| crystal | symmetry | case | method | result |
|---|---|---|---|---|
| zircon-type CaCrO4 | - | temperature: 300 | DFT-r2SCAN | share of the heat-carrying phonons' scattering that is by four-phonon collisions at 300 K by the Boltzmann equation in r2SCAN 18 %; free path beyond which half of the heat is carried at 300 K by the Boltzmann equation in r2SCAN 16.0 nm |
| Ce2SbON | P4_2/mmc, No. 131 | temperature: 300 | DFT-r2SCAN | share of the heat-carrying phonons' scattering that is by four-phonon collisions at 300 K by the Boltzmann equation in r2SCAN 12 %; free path beyond which half of the heat is carried at 300 K by the Boltzmann equation in r2SCAN 24.1 nm |
| NaI | P6_3/mmc, No. 194 | temperature: 300 | r2SCAN+rVV10 | share of the heat-carrying phonons' scattering that is by four-phonon collisions at 300 K by the Boltzmann equation in r2SCAN 22 %; free path beyond which half of the heat is carried at 300 K by the Boltzmann equation in r2SCAN 12.5 nm |
| Cs3GaS3 | C2/m, No. 12 | temperature: 300 | DFT-r2SCAN | share of the heat-carrying phonons' scattering that is by four-phonon collisions at 300 K by the Boltzmann equation in r2SCAN 12 %; free path beyond which half of the heat is carried at 300 K by the Boltzmann equation in r2SCAN 15.8 nm |
| CuGa2Ge2P5 | C2 | temperature: 300 | DFT-r2SCAN | share of the heat-carrying phonons' scattering that is by four-phonon collisions at 300 K by the Boltzmann equation in r2SCAN 9 %; free path beyond which half of the heat is carried at 300 K by the Boltzmann equation in r2SCAN 379.5 nm |
| NaSbTeO6 | P312 | temperature: 300 | DFT-r2SCAN | share of the heat-carrying phonons' scattering that is by four-phonon collisions at 300 K by the Boltzmann equation in r2SCAN 11 %; free path beyond which half of the heat is carried at 300 K by the Boltzmann equation in r2SCAN 54.0 nm |
| KLa2PaO6 | P6_3/mmc, No. 194 | temperature: 300 | DFT-r2SCAN | share of the heat-carrying phonons' scattering that is by four-phonon collisions at 300 K by the Boltzmann equation in r2SCAN 8 %; free path beyond which half of the heat is carried at 300 K by the Boltzmann equation in r2SCAN 13.4 nm |
| Na5PrW4O16 | I4_1/a, No. 88 | temperature: 300 | DFT-r2SCAN | share of the heat-carrying phonons' scattering that is by four-phonon collisions at 300 K by the Boltzmann equation in r2SCAN 21 %; free path beyond which half of the heat is carried at 300 K by the Boltzmann equation in r2SCAN 5.1 nm |
| Cd4B6O12S | I-43m | temperature: 300 | DFT-r2SCAN | share of the heat-carrying phonons' scattering that is by four-phonon collisions at 300 K by the Boltzmann equation in r2SCAN 7 % |
| CuAl3P2S2 | Pmn2_1, No. 31 | temperature: 300 | DFT-r2SCAN | share of the heat-carrying phonons' scattering that is by four-phonon collisions at 300 K by the Boltzmann equation in r2SCAN 11 %; free path beyond which half of the heat is carried at 300 K by the Boltzmann equation in r2SCAN 211.9 nm |
| RbSrBi | Pnma, No. 62 | - | r2SCAN+rVV10 | share of the heat-carrying phonons' scattering that is by four-phonon collisions at 300 K by the Boltzmann equation in r2SCAN 12 %; lattice thermal conductivity in its best direction at 300 K by the Boltzmann equation in r2SCAN 1.22 W/(m K) |
| TaOIBr | C2/m, No. 12 | temperature: 300 | r2SCAN+rVV10 | share of the heat-carrying phonons' scattering that is by four-phonon collisions at 300 K by the Boltzmann equation in r2SCAN 12 %; free path beyond which half of the heat is carried at 300 K by the Boltzmann equation in r2SCAN 39.9 nm |